Within r2SCAN meta-GGA, beta-manganese(II) sulfide is found to have a magnetic moment of 0.00 μB per formula unit.